Computed values

Q: What does BEEF-vdW give for SrAg2Te2 (I4/mmm)?
A: The unit-cell volume (Z = 2) is 291.4 Å³ and the volume per atom is 29.14 Å³.

Q: What does PET-OMat-S (machine-learned potential) give for PbCdSn2S4 (Imma)?
A: The unit cell volume is 785.5 Å³ and the number of formula units Z is 4.

Q: What does r2SCAN+rVV10 give for alpha-KNO3?
A: The volume of the conventional unit cell (Z = 4) is 297.8 Å³ and the volume per atom is 14.89 Å³.

Q: What does DFT-PBEsol give for HfPd8Al2 (Immm)?
A: The cell volume (Z = 2) is 333.2 Å³.

Task: estimate the DFT (r2SCAN) result for Na6MgF8 (Fm-3m).
Answer: volume of the conventional unit cell (Z = 4) 765.6 Å³

Q: What does HISS give for RhNiCu (P4mm) (remark: doubtful)?
A: The conventional cell volume is 76.51 Å³ and the number of atoms in the cell is 6.

Q: What does MACE-MPA-0 (machine-learned potential) give for TaW4CrN6 (P-6m2)?
A: The unit cell volume (12 atoms) is 118.8 Å³.

Task: estimate the DFT (r2SCAN) result for CaMgGe (Pnma).
Answer: cell volume V (Z = 4) 277.3 Å³

Task: estimate the PET-OMat-S (machine-learned potential) result for Nb2V3Al (R-3m).
Answer: volume of the conventional unit cell (hexagonal axes) 277.2 Å³ and number of formula units Z 3

Task: estimate the DFT-PBEsol result for CoNi5 (Cmmm).
Answer: volume of the conventional unit cell 124.5 Å³ and number of atoms in the cell 12

Q: What does PET-OMat-S (machine-learned potential) give for ordered FeGe4As1.5P2.5 (P1)?
A: The cell volume (18 atoms) is 334.4 Å³ and the volume per atom is 18.58 Å³.

Q: What does HSE12+SOC give for CaRuGa2 (P4/mmm)?
A: The volume of the unit cell (4 atoms) is 71.19 Å³ and the volume per atom is 17.80 Å³.

Task: estimate the DFT (r2SCAN) result for ScAl2N3 (Imm2).
Answer: cell volume V (12 atoms) 139.9 Å³

Task: estimate the r2SCANh result for CsSrSiO3(OH) (P21).
Answer: cell volume 286.6 Å³, number of formula units Z 2 and volume per atom 17.91 Å³

Q: What does PET-OMat-S (machine-learned potential) give for Heusler Co2FeGe (Fm-3m)?
A: The cell volume is 188.7 Å³ and the number of atoms in the cell is 16.

Q: What does DFT-PBE give for RbAgI2 (P-3m1)?
A: The unit cell volume is 155.0 Å³, the number of formula units Z is 1 and the volume per atom is 38.76 Å³.

Q: What does PET-OMAD-S (machine-learned potential) give for Y2InSi (Amm2)?
A: The unit cell volume (8 atoms) is 193.3 Å³.

Task: estimate the revPBE result for CeNiC2 (Amm2).
Answer: unit cell volume (Z = 2) 106.6 Å³

Task: estimate the MACE-MPA-0 (machine-learned potential) result for chalcopyrite-type LiPN2.
Answer: cell volume V (Z = 4) 152.5 Å³

Q: What does PET-OMat-S (machine-learned potential) give for Mn4As3 (C2/m) (remark: not the ground state)?
A: The unit-cell volume (28 atoms) is 421.6 Å³.

Q: What does DFT-PBE give for TaNb5N6 (R32)?
A: The unit cell volume (hexagonal axes) is 393.4 Å³ and the number of formula units Z is 3.

Q: What does DFT (r2SCAN) give for ZnMnGa4S8 (P-4)?
A: The conventional cell volume is 299.5 Å³ and the number of atoms in the cell is 14.

Q: What does DFT-PBEsol give for Ba2GaSn2 (Cmc21)?
A: The conventional cell volume is 708.8 Å³, the number of formula units Z is 4 and the volume per atom is 35.44 Å³.

Q: What does DFT (r2SCAN) give for Mo2GeB (P63/mmc)?
A: The conventional cell volume (Z = 2) is 108.3 Å³ and the volume per atom is 13.54 Å³.